DFT results

compound  space group  method  remark  result
tetragonal Bi1 Ga2 P1  I4̄2d  hybrid DFT (HSE06)  -  volume per atom 25.4 Å3/atom
Ge₄₂Se₂₃Te₃₅ glass  -  r²SCAN with HSE06's shift  a learned potential made the glass  RI at 1550 nm 3.783